{"formula": "NH4HPCl3", "sg": "P-1", "xc": "r2SCAN+D4", "cell volume V (Z = 2) [Å³]": 306.4}
{"formula": "SrMn2As2", "sg": "No. 164", "xc": "DFT-HSE06", "cell volume [Å³]": 119.5, "number of formula units Z": 1}